Calculated properties

Compound  Theory  Remark  Electron barrier [eV]  Hole barrier [eV]
cubic LaNi2(111)/trigonal TiS2(0001) contact  r2SCAN+rVV10 with HSE06 band edges  this method failed a lab check: a barrier's change between two metals on one substrate  0.23  0.38